Simulation summary

r2SCAN run on U6CN5 (C2/m, No. 12) finished: formation energy = -1.31 eV/atom